Computed values

Calculations on Br3 Cl1 Ge4 O4 Zn2 (P1, no. 1) (under 8 GPa pressure) with GW (G₀W₀@HSE06) yield a calculated energy band gap of 3.17 eV.